First-principles data

Crystal	Space group	Functional	Result
CaPdAuGa2	I-4m2	PET-OMat-S (machine-learned potential)	volume of the conventional unit cell (10 atoms) 203.1 Å³
hexagonal NiSe	P63/mmc	rev-vdW-DF2	volume of the unit cell (4 atoms) 61.09 Å³
Ba$_2$H$_3$NO$_6$	No. 189	MACE-MPA-0 (machine-learned potential)	volume of the conventional unit cell (Z = 1) 165.8 Å³; volume per atom 13.82 Å³
ScHfGa$_6$	No. 123	vdW-DF2	unit cell volume (Z = 1) 155.7 Å³; volume per atom 19.46 Å³